Computed values

Crystal  Symmetry  Functional  Result
RhCrCe2P2O2  P-4m2, tetragonal  r²SCAN  energy above hull 0.0 meV/atom; cohesive energy 5.85 eV/atom; states at Fermi level 0.68 per eV per atom; unenhanced Sommerfeld coefficient 12.80 mJ/(mol K²); density 6.74 g/cm³
Sn3InIr4Y2  P-4m2, tetragonal  r²SCAN  energy above hull 116 meV/atom; cohesive energy 5.45 eV/atom; states at Fermi level 0.62 per eV per atom; unenhanced Sommerfeld coefficient 14.6 mJ/(mol K²); density 11.24 g/cm³; formation energy with spin-orbit coupling -0.543 eV/atom
Sr2Ag5Zn5  Pmmm  r²SCAN  energy above hull 17 meV/atom; cohesive energy 2.32 eV/atom; states at Fermi level 0.39 per eV per atom; unenhanced Sommerfeld coefficient 10.9 mJ/(mol K²); density 7.24 g/cm³
Ga3Nb5B  P63/mcm, hexagonal  r²SCAN  energy above hull 0.0 meV/atom; cohesive energy 5.76 eV/atom; states at Fermi level 0.31 per eV per atom; unenhanced Sommerfeld coefficient 6.48 mJ/(mol K²); density 8.12 g/cm³
Fe3CoCa2Sr2O12  Pm, monoclinic  r2SCAN+U  energy above hull 45 meV/atom; states at Fermi level 0.13 per eV per atom; unenhanced Sommerfeld coefficient 6.0 mJ/(mol K²); density 5.05 g/cm³
Y11Cu4Zn9  Cmmm  r²SCAN  energy above hull 36 meV/atom; cohesive energy 3.41 eV/atom; states at Fermi level 0.69 per eV per atom; unenhanced Sommerfeld coefficient 39.4 mJ/(mol K²); density 5.86 g/cm³
Mg4NiPt5  P4/mmm  r²SCAN  energy above hull 34 meV/atom; cohesive energy 4.72 eV/atom; states at Fermi level 0.45 per eV per atom; unenhanced Sommerfeld coefficient 10.6 mJ/(mol K²); density 12.53 g/cm³; formation energy with spin-orbit coupling -0.697 eV/atom
Ga2Co3V3  Pn-3m, cubic  r²SCAN  energy above hull 51 meV/atom; cohesive energy 4.49 eV/atom; states at Fermi level 0.52 per eV per atom; unenhanced Sommerfeld coefficient 9.76 mJ/(mol K²); density 8.08 g/cm³
Ca2Ni4GaSi3  P-4m2  r²SCAN  energy above hull 30 meV/atom; cohesive energy 4.55 eV/atom; states at Fermi level 0.57 per eV per atom; unenhanced Sommerfeld coefficient 13.5 mJ/(mol K²); density 5.10 g/cm³
Fe12Y2P7  P-6, hexagonal  r²SCAN  energy above hull 39 meV/atom; cohesive energy 4.74 eV/atom; states at Fermi level 0.43 per eV per atom; unenhanced Sommerfeld coefficient 21.2 mJ/(mol K²); density 6.67 g/cm³
VGe2  P6222  r²SCAN  energy above hull 95 meV/atom; cohesive energy 4.27 eV/atom; states at Fermi level 0.38 per eV per atom; unenhanced Sommerfeld coefficient 2.70 mJ/(mol K²); density 7.52 g/cm³
Ga5Zn2Sc4  P2/m, monoclinic  r²SCAN  energy above hull 128 meV/atom; cohesive energy 3.53 eV/atom; states at Fermi level 0.64 per eV per atom; unenhanced Sommerfeld coefficient 16.5 mJ/(mol K²); density 5.55 g/cm³
K2Cu2Br5  Ima2  r2SCAN+rVV10  energy above hull 20 meV/atom; cohesive energy 3.03 eV/atom; states at Fermi level 0.38 per eV per atom; unenhanced Sommerfeld coefficient 8.01 mJ/(mol K²); density 3.89 g/cm³
Sr3In2Al2  Immm  r²SCAN  energy above hull 28 meV/atom; cohesive energy 2.90 eV/atom; states at Fermi level 0.61 per eV per atom; unenhanced Sommerfeld coefficient 10.15 mJ/(mol K²); density 3.97 g/cm³
Pd5ScAs  P4/mmm, tetragonal  r²SCAN  energy above hull 0.0 meV/atom; cohesive energy 4.65 eV/atom; states at Fermi level 0.23 per eV per atom; unenhanced Sommerfeld coefficient 3.71 mJ/(mol K²); density 9.66 g/cm³
AuRh2Ca3  P4/mmm, tetragonal  r²SCAN  energy above hull 86 meV/atom; cohesive energy 3.90 eV/atom; states at Fermi level 0.39 per eV per atom; unenhanced Sommerfeld coefficient 5.46 mJ/(mol K²); density 6.95 g/cm³; formation energy with spin-orbit coupling -0.465 eV/atom
BiPdCa  Pnma, orthorhombic  r²SCAN  energy above hull 0.0 meV/atom; cohesive energy 3.64 eV/atom; states at Fermi level 0.49 per eV per atom; unenhanced Sommerfeld coefficient 3.45 mJ/(mol K²); density 8.14 g/cm³; formation energy with spin-orbit coupling -0.791 eV/atom
Ca2YAu3  Cmmm  r²SCAN  energy above hull 29 meV/atom; cohesive energy 3.95 eV/atom; states at Fermi level 0.58 per eV per atom; unenhanced Sommerfeld coefficient 8.22 mJ/(mol K²); density 9.04 g/cm³; formation energy with spin-orbit coupling -0.874 eV/atom
Ba4Pd2Si21  Ama2  r²SCAN  energy above hull 0.0 meV/atom; cohesive energy 4.54 eV/atom; states at Fermi level 0.21 per eV per atom; unenhanced Sommerfeld coefficient 13.0 mJ/(mol K²); density 4.00 g/cm³
CdSc3B4O12  R32, rhombohedral  r²SCAN  energy above hull 62 meV/atom; cohesive energy 6.46 eV/atom; states at Fermi level 0.23 per eV per atom; unenhanced Sommerfeld coefficient 10.8 mJ/(mol K²); density 3.68 g/cm³
RhRu2Y4  R-3m, rhombohedral  r²SCAN  energy above hull 73 meV/atom; cohesive energy 5.35 eV/atom; states at Fermi level 0.62 per eV per atom; unenhanced Sommerfeld coefficient 10.22 mJ/(mol K²); density 7.05 g/cm³
RhAc2Si3  Fmmm, orthorhombic  r²SCAN  energy above hull 7 meV/atom; cohesive energy 5.31 eV/atom; states at Fermi level 0.28 per eV per atom; unenhanced Sommerfeld coefficient 4.02 mJ/(mol K²); density 7.55 g/cm³; formation energy with spin-orbit coupling -0.895 eV/atom
Sc4Ag3Au  P4/mmm  r²SCAN  energy above hull 26 meV/atom; cohesive energy 3.94 eV/atom; states at Fermi level 0.66 per eV per atom; unenhanced Sommerfeld coefficient 12.48 mJ/(mol K²); density 7.35 g/cm³; formation energy with spin-orbit coupling -0.430 eV/atom
KCuPuCl6  P-1  r2SCAN+U+rVV10  energy above hull 58 meV/atom; states at Fermi level 0.55 per eV per atom; unenhanced Sommerfeld coefficient 11.61 mJ/(mol K²); density 3.64 g/cm³; formation energy with spin-orbit coupling -1.801 eV/atom
Au12Ag3Pt  P4/mmm, tetragonal  r²SCAN  energy above hull 9 meV/atom; cohesive energy 3.50 eV/atom; states at Fermi level 0.26 per eV per atom; unenhanced Sommerfeld coefficient 9.6 mJ/(mol K²); density 17.29 g/cm³; formation energy with spin-orbit coupling -0.035 eV/atom
In3AuLa3Ge2  P-62m, hexagonal  r²SCAN  energy above hull 24 meV/atom; cohesive energy 4.14 eV/atom; states at Fermi level 0.58 per eV per atom; unenhanced Sommerfeld coefficient 12.24 mJ/(mol K²); density 7.98 g/cm³; formation energy with spin-orbit coupling -0.795 eV/atom
Sr2Pb3  P4/mbm  r²SCAN  energy above hull 11 meV/atom; cohesive energy 3.01 eV/atom; states at Fermi level 0.50 per eV per atom; unenhanced Sommerfeld coefficient 5.90 mJ/(mol K²); density 7.58 g/cm³; formation energy with spin-orbit coupling -0.651 eV/atom
CuCrSe4  P21/c  r²SCAN  energy above hull 58 meV/atom; cohesive energy 3.31 eV/atom; states at Fermi level 0.26 per eV per atom; unenhanced Sommerfeld coefficient 3.60 mJ/(mol K²); density 6.18 g/cm³
Pd2FeTe2  Ibam, orthorhombic  r²SCAN  energy above hull 75 meV/atom; cohesive energy 3.71 eV/atom; states at Fermi level 0.43 per eV per atom; unenhanced Sommerfeld coefficient 5.00 mJ/(mol K²); density 7.90 g/cm³; formation energy with spin-orbit coupling -0.218 eV/atom
MgGa8  I4/mmm  r²SCAN  energy above hull 119 meV/atom; cohesive energy 2.65 eV/atom; states at Fermi level 0.35 per eV per atom; unenhanced Sommerfeld coefficient 7.47 mJ/(mol K²); density 6.00 g/cm³
Bi3Au2Sr  C2/m, monoclinic  r2SCAN+rVV10  energy above hull 75 meV/atom; cohesive energy 3.22 eV/atom; states at Fermi level 0.57 per eV per atom; unenhanced Sommerfeld coefficient 8.10 mJ/(mol K²); density 10.98 g/cm³; formation energy with spin-orbit coupling -0.348 eV/atom
Ru2NpGd  P4/mmm, tetragonal  r²SCAN  energy above hull 73 meV/atom; cohesive energy 5.56 eV/atom; states at Fermi level 0.85 per eV per atom; unenhanced Sommerfeld coefficient 8.00 mJ/(mol K²); density 12.55 g/cm³; formation energy with spin-orbit coupling -0.347 eV/atom